According to HSE06 + SOC, valence-band holes in Sb2TeS2 (No. 160) has an absolute Seebeck coefficient S(T = 600 K) at doping level N = 1e+18 cm⁻³ of 650 uV/K, an absolute Seebeck coefficient S(T = 600 K) at doping level N = 1e+19 cm⁻³ of 460 uV/K, an absolute Seebeck coefficient S(T = 600 K) at doping level N = 1e+20 cm⁻³ of 269 uV/K and an absolute Seebeck coefficient S(T = 600 K) at doping level N = 1e+21 cm⁻³ of 107 uV/K.
According to r2SCAN + SOC, valence-band holes in CaTeO4 (No. 60) (remark: The holes are so heavy that they may hop rather than move in bands, which the calculation assumes) has an absolute Seebeck coefficient S(T = 600 K) at doping level N = 1e+18 cm⁻³ of 807 uV/K, an absolute Seebeck coefficient S(T = 600 K) at doping level N = 1e+19 cm⁻³ of 608 uV/K, an absolute Seebeck coefficient S(T = 600 K) at doping level N = 1e+20 cm⁻³ of 410 uV/K and an absolute Seebeck coefficient S(T = 600 K) at doping level N = 1e+21 cm⁻³ of 218 uV/K.
According to HSE06 + SOC, valence-band holes in CaTi2O5 (No. 59) has an absolute Seebeck coefficient S(T = 600 K) at doping level N = 1e+18 cm⁻³ of 812 uV/K, an absolute Seebeck coefficient S(T = 600 K) at doping level N = 1e+19 cm⁻³ of 614 uV/K, an absolute Seebeck coefficient S(T = 600 K) at doping level N = 1e+20 cm⁻³ of 416 uV/K and an absolute Seebeck coefficient S(T = 600 K) at doping level N = 1e+21 cm⁻³ of 225 uV/K.
According to r2SCAN + SOC, valence-band holes in Y2AgCuO4 (No. 187) has an absolute Seebeck coefficient S(T = 600 K) at doping level N = 1e+18 cm⁻³ of 795 uV/K, an absolute Seebeck coefficient S(T = 600 K) at doping level N = 1e+19 cm⁻³ of 597 uV/K, an absolute Seebeck coefficient S(T = 600 K) at doping level N = 1e+20 cm⁻³ of 398 uV/K and an absolute Seebeck coefficient S(T = 600 K) at doping level N = 1e+21 cm⁻³ of 194 uV/K.
According to r2SCAN + SOC, holes in HgZnSe2 (Pna21) (remark: The undoped crystal's own electrons and holes change the coefficient by 10 μV/K or more up to 10¹⁸ per cm³ at 600 K and up to 10¹⁹ at 900 K, and the second set's often at heavier doping and lower temperature too. Those values, of which some even have their sign reversed, hang on the gap, and on giving electrons and holes the same relaxation time. r2SCAN usually makes a gap too narrow. HSE06 gives these bands a gap of 0.97 eV) has an absolute Seebeck coefficient S(T = 600 K) at doping level N = 1e+18 cm⁻³ of 456 uV/K, an absolute Seebeck coefficient S(T = 600 K) at doping level N = 1e+19 cm⁻³ of 392 uV/K, an absolute Seebeck coefficient S(T = 600 K) at doping level N = 1e+20 cm⁻³ of 210 uV/K and an absolute Seebeck coefficient S(T = 600 K) at doping level N = 1e+21 cm⁻³ of 83 uV/K.
At the r2SCAN + SOC level, conduction-band electrons in Zn5Se4S (No. 156) shows an absolute Seebeck coefficient S(T = 600 K) at doping level N = 1e+18 cm⁻³ of -335 uV/K, an absolute Seebeck coefficient S(T = 600 K) at doping level N = 1e+19 cm⁻³ of -150 uV/K and an absolute Seebeck coefficient S(T = 600 K) at doping level N = 1e+20 cm⁻³ of -53 uV/K.
At the r2SCAN + SOC level, holes in BiScO3 (Pnma) shows an absolute Seebeck coefficient S(T = 600 K) at doping level N = 1e+18 cm⁻³ of 775 uV/K, an absolute Seebeck coefficient S(T = 600 K) at doping level N = 1e+19 cm⁻³ of 577 uV/K, an absolute Seebeck coefficient S(T = 600 K) at doping level N = 1e+20 cm⁻³ of 379 uV/K and an absolute Seebeck coefficient S(T = 600 K) at doping level N = 1e+21 cm⁻³ of 184 uV/K.
At the HSE06 + SOC level, valence-band holes in beta-NaCaAlF6 (remark: The holes are so heavy that they may hop rather than move in bands, which the calculation assumes) shows an absolute Seebeck coefficient S(T = 600 K) at doping level N = 1e+18 cm⁻³ of 896 uV/K, an absolute Seebeck coefficient S(T = 600 K) at doping level N = 1e+19 cm⁻³ of 698 uV/K, an absolute Seebeck coefficient S(T = 600 K) at doping level N = 1e+20 cm⁻³ of 500 uV/K and an absolute Seebeck coefficient S(T = 600 K) at doping level N = 1e+21 cm⁻³ of 302 uV/K.
According to HSE06 + SOC, conduction-band electrons in SrAuScTe3 (No. 11) has an absolute Seebeck coefficient S(T = 600 K) at doping level N = 1e+18 cm⁻³ of -485 uV/K, an absolute Seebeck coefficient S(T = 600 K) at doping level N = 1e+19 cm⁻³ of -303 uV/K and an absolute Seebeck coefficient S(T = 600 K) at doping level N = 1e+20 cm⁻³ of -130 uV/K.
At the r2SCAN + SOC level, conduction-band electrons in KBrF4 (No. 140) shows an absolute Seebeck coefficient S(T = 600 K) at doping level N = 1e+18 cm⁻³ of -640 uV/K, an absolute Seebeck coefficient S(T = 600 K) at doping level N = 1e+19 cm⁻³ of -443 uV/K, an absolute Seebeck coefficient S(T = 600 K) at doping level N = 1e+20 cm⁻³ of -250 uV/K and an absolute Seebeck coefficient S(T = 600 K) at doping level N = 1e+21 cm⁻³ of -94 uV/K.
According to HSE06 + SOC, conduction-band electrons in CaGa2O4 (No. 40) has an absolute Seebeck coefficient S(T = 600 K) at doping level N = 1e+18 cm⁻³ of -460 uV/K, an absolute Seebeck coefficient S(T = 600 K) at doping level N = 1e+19 cm⁻³ of -266 uV/K and an absolute Seebeck coefficient S(T = 600 K) at doping level N = 1e+20 cm⁻³ of -101 uV/K.
According to r2SCAN + SOC, electrons in RbNdO2 (R-3m) has an absolute Seebeck coefficient S(T = 600 K) at doping level N = 1e+18 cm⁻³ of -624 uV/K, an absolute Seebeck coefficient S(T = 600 K) at doping level N = 1e+19 cm⁻³ of -426 uV/K, an absolute Seebeck coefficient S(T = 600 K) at doping level N = 1e+20 cm⁻³ of -234 uV/K and an absolute Seebeck coefficient S(T = 600 K) at doping level N = 1e+21 cm⁻³ of -81 uV/K.
According to HSE06 + SOC, conduction-band electrons in GaAl3As4 (No. 215) has an absolute Seebeck coefficient S(T = 600 K) at doping level N = 1e+18 cm⁻³ of -435 uV/K, an absolute Seebeck coefficient S(T = 600 K) at doping level N = 1e+19 cm⁻³ of -263 uV/K, an absolute Seebeck coefficient S(T = 600 K) at doping level N = 1e+20 cm⁻³ of -161 uV/K and an absolute Seebeck coefficient S(T = 600 K) at doping level N = 1e+21 cm⁻³ of -65 uV/K.
According to HSE06, electrons in NdBr3 (Cmcm) has an absolute Seebeck coefficient S(T = 600 K) at doping level N = 1e+18 cm⁻³ of -587 uV/K, an absolute Seebeck coefficient S(T = 600 K) at doping level N = 1e+19 cm⁻³ of -390 uV/K, an absolute Seebeck coefficient S(T = 600 K) at doping level N = 1e+20 cm⁻³ of -200 uV/K and an absolute Seebeck coefficient S(T = 600 K) at doping level N = 1e+21 cm⁻³ of -67 uV/K.
At the HSE06 + SOC level, holes in Ba5Zn2(BO3)4F2 (C2/c) (remark: The holes are so heavy that they may hop rather than move in bands, which the calculation assumes) shows an absolute Seebeck coefficient S(T = 600 K) at doping level N = 1e+18 cm⁻³ of 756 uV/K, an absolute Seebeck coefficient S(T = 600 K) at doping level N = 1e+19 cm⁻³ of 558 uV/K, an absolute Seebeck coefficient S(T = 600 K) at doping level N = 1e+20 cm⁻³ of 360 uV/K and an absolute Seebeck coefficient S(T = 600 K) at doping level N = 1e+21 cm⁻³ of 162 uV/K.
According to r2SCAN + SOC, valence-band holes in CaMgP2O7 (No. 2) (remark: The holes are so heavy that they may hop rather than move in bands, which the calculation assumes) has an absolute Seebeck coefficient S(T = 600 K) at doping level N = 1e+18 cm⁻³ of 776 uV/K, an absolute Seebeck coefficient S(T = 600 K) at doping level N = 1e+19 cm⁻³ of 578 uV/K, an absolute Seebeck coefficient S(T = 600 K) at doping level N = 1e+20 cm⁻³ of 379 uV/K and an absolute Seebeck coefficient S(T = 600 K) at doping level N = 1e+21 cm⁻³ of 173 uV/K.
At the HSE06 + SOC level, valence-band holes in Ba2YGeS5 (No. 36) shows an absolute Seebeck coefficient S(T = 600 K) at doping level N = 1e+18 cm⁻³ of 0 uV/K, an absolute Seebeck coefficient S(T = 600 K) at doping level N = 1e+19 cm⁻³ of 0 uV/K, an absolute Seebeck coefficient S(T = 600 K) at doping level N = 1e+20 cm⁻³ of -1 uV/K and an absolute Seebeck coefficient S(T = 600 K) at doping level N = 1e+21 cm⁻³ of -3 uV/K.
At the HSE06 + SOC level, holes in CoSc7Cl12 (R-3) shows an absolute Seebeck coefficient S(T = 600 K) at doping level N = 1e+18 cm⁻³ of 481 uV/K, an absolute Seebeck coefficient S(T = 600 K) at doping level N = 1e+19 cm⁻³ of 523 uV/K, an absolute Seebeck coefficient S(T = 600 K) at doping level N = 1e+20 cm⁻³ of 363 uV/K and an absolute Seebeck coefficient S(T = 600 K) at doping level N = 1e+21 cm⁻³ of 164 uV/K.
At the HSE06 + SOC level, valence-band holes in AuAlTe (No. 12) shows an absolute Seebeck coefficient S(T = 600 K) at doping level N = 1e+18 cm⁻³ of -14 uV/K, an absolute Seebeck coefficient S(T = 600 K) at doping level N = 1e+19 cm⁻³ of -14 uV/K, an absolute Seebeck coefficient S(T = 600 K) at doping level N = 1e+20 cm⁻³ of -4 uV/K and an absolute Seebeck coefficient S(T = 600 K) at doping level N = 1e+21 cm⁻³ of 35 uV/K.
At the HSE06 + SOC level, conduction-band electrons in AlWO4 (No. 12) shows an absolute Seebeck coefficient S(T = 600 K) at doping level N = 1e+18 cm⁻³ of -785 uV/K, an absolute Seebeck coefficient S(T = 600 K) at doping level N = 1e+19 cm⁻³ of -587 uV/K, an absolute Seebeck coefficient S(T = 600 K) at doping level N = 1e+20 cm⁻³ of -388 uV/K and an absolute Seebeck coefficient S(T = 600 K) at doping level N = 1e+21 cm⁻³ of -190 uV/K.
At the HSE06 + SOC level, electrons in Rb2CrO4 (Pnma) (remark: The electrons are so heavy that they may hop rather than move in bands, which the calculation assumes) shows an absolute Seebeck coefficient S(T = 600 K) at doping level N = 1e+18 cm⁻³ of -801 uV/K, an absolute Seebeck coefficient S(T = 600 K) at doping level N = 1e+19 cm⁻³ of -602 uV/K, an absolute Seebeck coefficient S(T = 600 K) at doping level N = 1e+20 cm⁻³ of -404 uV/K and an absolute Seebeck coefficient S(T = 600 K) at doping level N = 1e+21 cm⁻³ of -206 uV/K.
At the r2SCAN + SOC level, holes in BaAu2S2 (I41/amd) shows an absolute Seebeck coefficient S(T = 600 K) at doping level N = 1e+18 cm⁻³ of 675 uV/K, an absolute Seebeck coefficient S(T = 600 K) at doping level N = 1e+19 cm⁻³ of 476 uV/K, an absolute Seebeck coefficient S(T = 600 K) at doping level N = 1e+20 cm⁻³ of 280 uV/K and an absolute Seebeck coefficient S(T = 600 K) at doping level N = 1e+21 cm⁻³ of 99 uV/K.
At the r2SCAN + SOC level, conduction-band electrons in HgAu2F8 (No. 124) shows an absolute Seebeck coefficient S(T = 600 K) at doping level N = 1e+18 cm⁻³ of -633 uV/K, an absolute Seebeck coefficient S(T = 600 K) at doping level N = 1e+19 cm⁻³ of -435 uV/K, an absolute Seebeck coefficient S(T = 600 K) at doping level N = 1e+20 cm⁻³ of -243 uV/K and an absolute Seebeck coefficient S(T = 600 K) at doping level N = 1e+21 cm⁻³ of -85 uV/K.
At the HSE06 + SOC level, holes in CsSb2F7 (C2/c) shows an absolute Seebeck coefficient S(T = 600 K) at doping level N = 1e+18 cm⁻³ of 688 uV/K, an absolute Seebeck coefficient S(T = 600 K) at doping level N = 1e+19 cm⁻³ of 490 uV/K, an absolute Seebeck coefficient S(T = 600 K) at doping level N = 1e+20 cm⁻³ of 292 uV/K and an absolute Seebeck coefficient S(T = 600 K) at doping level N = 1e+21 cm⁻³ of 100 uV/K.